DFT results

According to HSE06 hybrid DFT, Ga5AlP5As in P3m1 has a unit cell volume (12 atoms) of 249.9 Å³. According to r2SCAN meta-GGA, Mg2NiZn in Imm2 has a unit-cell volume of 124.5 Å³ and a number of atoms in the cell of 8. At the PET-OMat-S+D3(BJ) (machine-learned potential) level, 1T-HfS2 in P-3m1 shows a cell volume of 64.49 Å³ and a number of atoms in the cell of 3. At the GGA-PBEsol level, Au5Li4 in I4/mmm shows a conventional cell volume (18 atoms) of 284.7 Å³. According to BLYP, SrBiAsO6 in P312 has a unit cell volume of 138.7 Å³ and a number of atoms in the cell of 9. At the DFT-LDA level, HfSiC2 in R3m shows a unit-cell volume (hexagonal axes, Z = 3) of 152.8 Å³. According to optB86b-vdW, CdCl2-type CoCl2 has a volume of the conventional unit cell (hexagonal axes) of 180.4 Å³ and a number of atoms in the cell of 9. According to DFT-LDA, Rh2As in Fm-3m has a cell volume V (12 atoms) of 179.8 Å³ and a volume per atom of 14.98 Å³.